Simulation summary

Formula  Symmetry  System  lab value  Functional  Remark  Result
Hf6Mo2WPd3  Cmmm  -  -  DFT-r2SCAN  -  ρ_calc 13.50 g/cm³; average nearest-neighbor distance ⟨d_NN⟩ 2.847 Å; a-axis lattice constant 4.697 Å; b 14.10 Å; unit-cell parameter c 6.556 Å; average distance from Mo to its 8 nearest neighbors 2.833 Å
MoTaTi  C2/m  -  -  DFT-r2SCAN  -  ρ_calc 10.76 g/cm³; formation energy with respect to competing phases 7 meV per atom; cohesive energy per atom 6.22 eV per atom; density of states at the Fermi level 0.91 per eV per atom
Os2Mg2P  P4/mbm  -  -  DFT-r2SCAN  -  ρ_calc 9.514 g/cm³; average nearest-neighbor distance ⟨d_NN⟩ 2.477 Å; a-axis lattice constant 6.016 Å; unit-cell parameter c 4.437 Å; mean Os-site bond distance (CN = 2) 2.302 Å
Pd2CaBa3O6  C2  -  -  DFT-r2SCAN  -  ρ_calc 6.381 g/cm³; average nearest-neighbor distance ⟨d_NN⟩ 2.209 Å; a-axis lattice constant 5.513 Å; b 13.06 Å; unit-cell parameter c 5.512 Å; conventional unit-cell parameter β 93.96 degrees
B20 RuSi  -  +0.5% uniaxial strain along [110]  unstrained RuSi (FeSi type, P213): density = 8.25 g/cm³  DFT-HSE06  -  ρ_calc 8.330 g/cm³; average nearest-neighbor distance ⟨d_NN⟩ 2.363 Å; minimum first-shell distance around Si 2.360 Å; d_max from Si to its first coordination shell 2.927 Å; mean ε_trans -0.131 %
Mo2FeNiCa2Sr2O12  P21/c  -  -  DFT-r2SCAN  -  ρ_calc 5.30 g/cm³; formation energy with respect to competing phases 49 meV per atom; cohesive energy per atom 5.66 eV per atom; density of states at the Fermi level 0.16 per eV per atom
rutile-type ZrO2  -  no spin  ZrO2 (monoclinic, P21/c): cohesive energy = 7.63 eV per atom (atomization enthalpy at 298 K, thermochemical cycle); ZrO2 (phase not stated): density = 6.1 g/cm³ (ceramic, approximate value)  DFT-r2SCAN  -  ρ_calc 5.30 g/cm³; cohesive energy per atom 7.47 eV per atom
Zn2FeZr3  P4/mmm  -  -  DFT-r2SCAN  -  ρ_calc 7.16 g/cm³
CaZnAlSbO6  P42/n  -  -  DFT-r2SCAN  -  ρ_calc 5.59 g/cm³; formation energy with respect to competing phases 68 meV per atom; cohesive energy per atom 5.06 eV per atom
GaPd5Y  P4/mmm  -  -  DFT-r2SCAN  -  ρ_calc 9.727 g/cm³; average nearest-neighbor distance ⟨d_NN⟩ 2.621 Å; a-axis lattice constant 4.077 Å; unit-cell parameter c 7.094 Å; mean Ga-site bond distance (CN = 8) 2.517 Å
Al2Ga2Ge3SiSe4  R3m  -  -  r2SCAN+rVV10  -  ρ_calc 4.37 g/cm³; formation energy with respect to competing phases 21 meV per atom; cohesive energy per atom 3.95 eV per atom
SnMg15Te16  I-43m  -  -  DFT-r2SCAN  -  ρ_calc 3.80 g/cm³; formation energy with respect to competing phases 29 meV per atom; cohesive energy per atom 3.02 eV per atom
amorphous In2O3-GeO2-SnO2-SiO2 (molar ratio 39.9:30.8:18.2:11.2)  -  -  -  r2SCAN+rVV10  a learned potential made the glass  density d 5.95 g/cm³
Sn4O7  P21/c  -  -  DFT-r2SCAN  -  ρ_calc 6.64 g/cm³; formation energy with respect to competing phases 20 meV per atom; cohesive energy per atom 4.76 eV per atom
La2Co2S5  Cmc21  -  -  r2SCAN+rVV10  -  ρ_calc 5.04 g/cm³; formation energy with respect to competing phases 59 meV per atom; cohesive energy per atom 5.33 eV per atom
Al5Ag2  C2/m  -  -  DFT-PBEsol  -  ρ_calc 5.124 g/cm³; average nearest-neighbor distance ⟨d_NN⟩ 2.783 Å; a-axis lattice constant 5.029 Å; b 2.887 Å; unit-cell parameter c 15.74 Å; conventional unit-cell parameter β 96.00 degrees
SrGePN3  P212121  -  -  DFT-r2SCAN  -  ρ_calc 4.77 g/cm³; formation energy with respect to competing phases 147 meV per atom; cohesive energy per atom 4.64 eV per atom
NbLi8O6  P-1  -  -  DFT-r2SCAN  -  ρ_calc 3.13 g/cm³; formation energy with respect to competing phases 57 meV per atom; cohesive energy per atom 4.59 eV per atom
NiCa2N2  I4/mmm  -  -  DFT-r2SCAN  -  ρ_calc 3.63 g/cm³; formation energy with respect to competing phases -55 meV per atom; cohesive energy per atom 4.53 eV per atom
Fe2VGe  I4/mmm  -  -  DFT-PBEsol  -  ρ_calc 8.650 g/cm³; average nearest-neighbor distance ⟨d_NN⟩ 2.450 Å; a-axis lattice constant 3.920 Å; unit-cell parameter c 5.877 Å; mean Fe-site bond distance (CN = 12) 2.557 Å
FeTaN2  P63/mmc  -  -  DFT-r2SCAN  -  ρ_calc 10.96 g/cm³; formation energy with respect to competing phases 188 meV per atom; cohesive energy per atom 6.24 eV per atom; density of states at the Fermi level 0.21 per eV per atom
GaIn3Na4Ge4Se16  P-4  -  -  r2SCAN+rVV10  -  ρ_calc 4.48 g/cm³; formation energy with respect to competing phases 16 meV per atom; cohesive energy per atom 3.38 eV per atom
Ga3YN4  Cmc21  -  -  DFT-r2SCAN  -  ρ_calc 5.92 g/cm³; formation energy with respect to competing phases 101 meV per atom; cohesive energy per atom 4.85 eV per atom
GaLaTe3  Cmcm  -  GaLaTe3 (hexagonal): density = 6.41 g/cm³ (X-ray density)  r2SCAN+rVV10  -  ρ_calc 5.88 g/cm³; formation energy with respect to competing phases 135 meV per atom; cohesive energy per atom 3.97 eV per atom